{"compound": "Pd2B", "space_group": "Pnnm", "method": "DFT (r2SCAN)", "volume of the conventional unit cell [Å³]": 76.08, "number of formula units Z": 2, "volume per atom [Å³]": 12.68}
{"compound": "AlGaZn3Se6", "space_group": "R3m, No. 160", "method": "DFT (LDA)", "volume of the conventional unit cell (hexagonal axes, Z = 3) [Å³]": 721.9}